DFT results

| Compound | Symmetry | Method | Remark | Energy of mixing ΔE_mix (reference states: Cu2HgGeS2Se2 and Cu2HgSiS2Se2, both in space group C2) [meV/atom] |
|---|---|---|---|---|
| Cu4Hg2SiGeS4Se4 | P1 | HSE06 | doubtful: it includes the strain energy of another functional's geometry | 0.899 |